Calculated properties

r2SCAN gives Zr2RuPtSb2 (I-42d) (remark: signs depend on the cell's orientation) a Pockels coefficient (r63) of 0.43 pm/V and a Pockels coefficient (r41) of 0.20 pm/V.
r2SCAN gives ScIn(PO$_{4}$)$_{2}$ (I-4m2) (at 600 kelvin) a frequency below which heat is carried in 100 nm grains (50%) of 104 cm-1 and a frequency below which heat is carried in 100 nm grains (90%) of 370 cm-1.
r²SCAN+U gives CoPO$_{4}$ (Pnma) a rms displacement at 298 K (O, a) of 0.082 Å, a rms displacement at 298 K (O, b) of 0.087 Å and a rms displacement at 298 K (O, c) of 0.082 Å.
r²SCAN+rVV10 predicts that Cs$_{3}$Ca$_{2}$H$_{7}$ (Cmmm) has an electron mass within layers of 0.48 m_e, an electron density of states mass of 0.71 m_e, an effective density of conduction states at 300 K of 1.5e+19 per cm³, a distance to the next conduction band of 0.57 eV, a hole mass of 1.1 m_e and a hole mass within layers of 0.92 m_e.